With DFT-HSE06, we obtain for cubic perovskite LaFeO$_3$ (remark: doubtful: it includes the strain energy of another functional's geometry) an energy relative to the P4/mbm phase of 54.36 meV atom⁻¹.